Simulation summary

According to r2SCAN+U, Zn2NiTeO6 (space group C2/c) has a Weiss temperature θW of 26 K.
According to r2SCAN+U, Ca2CrO3(PO4) (space group Cm) has a Weiss temperature θW of -0.53 K.
At the r2SCAN+U+rVV10 level, Mn2PtBr8 (space group C2/m) shows a Weiss temperature θW of -16 K.
According to DFT (r2SCAN), SrCaYRuO6 (space group Pc) has a Weiss temperature θW of -160 K.